VGeGa (space group Fdd2, no. 43) by AM05 -> volume of the conventional unit cell 344.7 Å³, number of formula units Z 8
NaAgMgTe2 (space group P3m1) by r2SCAN+rVV10 -> volume of the conventional unit cell 139.0 Å³, number of formula units Z 1
Na2AuAs (space group Cmcm, no. 63) by r2SCAN+rVV10 -> volume of the conventional unit cell 351.5 Å³, number of formula units Z 4, volume per atom 21.97 Å³
Zn2MnTa2O8 (space group C2/c, no. 15) by r2SCAN -> volume of the conventional unit cell (Z = 4) 596.4 Å³
PtRuF8 (space group P-1, no. 2) by r2SCAN -> volume of the conventional unit cell 126.4 Å³, number of atoms in the cell 10, volume per atom 12.64 Å³
disodium telluride (Na2Te) (space group Fm-3m, no. 225) by PET-OMAD-S (machine-learned potential) -> volume of the conventional unit cell (Z = 4) 381.6 Å³
TlAsSe2 (space group R-3m, no. 166) by r2SCAN+rVV10 -> volume of the conventional unit cell (hexagonal axes) 303.4 Å³, number of formula units Z 3, volume per atom 25.28 Å³
ZrPt2Zn (space group Fm-3m, no. 225) by rSCAN -> volume of the conventional unit cell (16 atoms) 264.8 Å³
Pt3Au2Cu (space group P-3m1) by PBEsol -> volume of the conventional unit cell 90.71 Å³, number of formula units Z 1
CdZnSe2 (space group R3m, no. 160) by WC -> volume of the conventional unit cell (hexagonal axes, 12 atoms) 301.2 Å³
GeSi3 (space group Pm, no. 6) by LDA -> volume of the conventional unit cell 240.8 Å³, number of atoms in the cell 12
Hf2Zr3C5 (space group R-3m, no. 166) by MACE-MPA-0 (machine-learned potential) -> volume of the conventional unit cell (hexagonal axes) 389.0 Å³, number of formula units Z 3, volume per atom 12.97 Å³